berlinite-type gallium phosphate by DFT (PBE) => density 3.35 g/cm³, energy above competing phases 12 meV/atom, cohesive energy 5.19 eV/atom [experimental value: density 3570 kg/m³]